{"formula": "monoclinic HfVPtS6", "sg": "Cm", "xc": "rVV10", "remark": "another spin order may be lower", "total magnetic moment [μB per formula unit]": 1.00}
{"formula": "orthorhombic Rb2VCl3F", "sg": "Immm", "xc": "DFT-HSE06", "remark": "not the ground state", "net moment [μB/formula unit]": 3.00}
{"formula": "Li7Mn2Sn4O14", "sg": "C2", "xc": "r²SCAN+U", "total spin moment per formula unit [μB]": 0.00}
{"formula": "Na2CoO3", "sg": "Cmc21", "xc": "r²SCAN+U", "total spin moment [μB per formula unit]": 0.00}